Ca₈ZnIn₂ in C2/m / DFT (r2SCAN) / unit cell volume (22 atoms): 723.4 Å³
Sc₂TiIn in P4/mmm / MS0 / unit cell volume (4 atoms): 87.01 Å³
Nb5Au in P-1 / HSE03 / unit cell volume: 106.7 Å³ / number of formula units Z: 1
La2ScAlO6 in Fm-3m / DFT-PBEsol / unit cell volume (Z = 4): 471.6 Å³